First-principles data

Sr2NiNbO6 (strontium nickel niobium oxide) [C2/m, no. 12] was studied in r2SCAN+U, where its electric field gradient (EFG) Vzz at strontium nuclei equals -0.90 ×10²¹ V/m², its ηQ(Sr) equals 0.46, its magnitude of the Sr quadrupole coupling constant equals 6.64 MHz, its position of the highest-frequency peak in the strontium NQR spectrum equals 1.09 MHz, its electric field gradient (EFG) Vzz at nickel nuclei equals 0.35 ×10²¹ V/m² and its ηQ(Ni) equals 0.23.